First-principles data

Q: What does r²SCAN + spin-orbit coupling give for C13H16BF2NO3 in P1, #1?
A: The VB spin splitting is 0.00 meV and the conduction band spin-splitting energy is 0.00 meV.

Task: estimate the r²SCAN + spin-orbit coupling result for CsCl3 in Pnma, #62.
Answer: VB spin splitting 0.00 meV, linear spin-splitting coefficient for holes 0.00 eV Å, conduction band spin-splitting energy 0.00 meV and coefficient α of the linear-in-k spin splitting in the conduction band 0.00 eV Å

Task: estimate the r²SCAN + spin-orbit coupling result for Rb2KNaCl4 in Imma, #74.
Answer: VB spin splitting 0.00 meV, linear spin-splitting coefficient for holes 0.00 eV Å, conduction band spin-splitting energy 0.00 meV and coefficient α of the linear-in-k spin splitting in the conduction band 0.00 eV Å

Task: estimate the r²SCAN + spin-orbit coupling result for CoPTe in Pca21.
Answer: VB spin splitting 90 meV and conduction band spin-splitting energy 4 meV

Task: estimate the r²SCAN + spin-orbit coupling result for K3Tl2RhO6 in C2/m, #12.
Answer: VB spin splitting 0.00 meV, linear spin-splitting coefficient for holes 0.00 eV Å, conduction band spin-splitting energy 0.00 meV and coefficient α of the linear-in-k spin splitting in the conduction band 0.00 eV Å

Task: estimate the r²SCAN + spin-orbit coupling result for AlTe in R-3m.
Answer: VB spin splitting 0.00 meV, linear spin-splitting coefficient for holes 0.00 eV Å, conduction band spin-splitting energy 0.00 meV and coefficient α of the linear-in-k spin splitting in the conduction band 0.00 eV Å

Q: What does r²SCAN + spin-orbit coupling give for CsGaCr2O8 in P-3m1?
A: The VB spin splitting is 0.00 meV, the linear spin-splitting coefficient for holes is 0.00 eV Å, the conduction band spin-splitting energy is 0.00 meV and the coefficient α of the linear-in-k spin splitting in the conduction band is 0.00 eV Å.

Q: What does r²SCAN + spin-orbit coupling give for CeAc2UO8 in P2/m, #10?
A: The VB spin splitting is 0.00 meV, the linear spin-splitting coefficient for holes is 0.00 eV Å, the conduction band spin-splitting energy is 0.00 meV and the coefficient α of the linear-in-k spin splitting in the conduction band is 0.00 eV Å.